Simulation summary

When PbCdSe$_2$ (R$\bar{3}$m, rhombohedral) is calculated with r2SCAN+rVV10, the unit cell volume (hexagonal axes, 12 atoms) is 307.9 Å³ and the volume per atom is 25.66 Å³.

When BaSrCd (I4mm, tetragonal) is calculated with r2SCAN, the unit cell volume (6 atoms) is 262.0 Å³ and the volume per atom is 43.66 Å³.